Task: estimate the DFT-r2SCAN result for MnCo3Al2 in P4/mmm.
Answer: volume 11.5 Å^3/atom

Q: What does r²SCAN+rVV10 give for GeOSe in P2$_{1}$/c?
A: The volume is 21.7 Å^3/atom.